| compound | space group | method | 300 K current-weighted mean free path of conduction electrons [nm] | abs((j_↑ − j_↓)/(j_↑ + j_↓)) [%] |
|---|---|---|---|---|
| Sr2CoOsO6 | I4/m, No. 87 | PBEsol | 2.9 | 0.0 |